Calculated properties

r²SCAN run on SrGaAsO (P63mc), at 300 K finished: median mean free path of heat-carrying phonons = 31 nm, median group velocity v_g of the heat carriers = 2.2 km/s, thermal-conductivity-weighted median phonon lifetime = 13 ps
r2SCAN with HSE06 band edges run on Ba2InO3F (P4/nmm), K on Ba's site, site 2c at 0.25 0.25 0.38 (remark: further charges may be stable) finished: free-to-bound emission linewidth at 300 K (electron capture in charge state 0) = 0.57 eV
r²SCAN run on LiGeBO4 (I-4, #82) (remark: signs depend on the cell's orientation) finished: second-order NLO tensor element d31 = 1.35 pm/V, second-order NLO tensor element d14 = -1.27 pm/V
r²SCAN run on Ba2PdZrO6 (Fm-3m, #225) finished: bulk elastic modulus = 165 GPa